Simulation summary

strontium azide (space group No. 70) / r2SCAN meta-GGA / formation energy: -0.2 eV/atom; vs measured: formation enthalpy 8.8 kJ/mol (298 K)